We ran r2SCAN on trigonal Nb2V5Cu3 [P-3m1] and found that its unit cell volume is 1121 Å³ and its number of formula units Z is 8.

We ran r2SCAN on orthorhombic ScOF [Pnma] and found that its unit cell volume (Z = 4) is 133.4 Å³.

When Mg4HfN4 [R-3m] is calculated with r2SCAN, the unit cell volume (hexagonal axes) is 305.9 Å³ and the number of formula units Z is 3.

We ran PBE on AgMn2InTe4 [I-42m] and found that its unit cell volume (Z = 2) is 519.0 Å³ and its volume per atom is 32.44 Å³.

When CdZnSnSbAsTe [P3m1] is calculated with r²SCAN+rVV10, the unit cell volume is 180.3 Å³ and the number of formula units Z is 1.

We ran r2SCAN on tetragonal SrNbO3 and found that its unit cell volume (Z = 4) is 261.9 Å³.

When cubic TaTi3C4 [Pm-3m] is calculated with PBEsol, the unit cell volume is 81.66 Å³ and the number of formula units Z is 1.

We ran r2SCAN on Pt4GeSi3 [Pm] and found that its unit cell volume is 123.4 Å³, its number of formula units Z is 1 and its volume per atom is 15.42 Å³.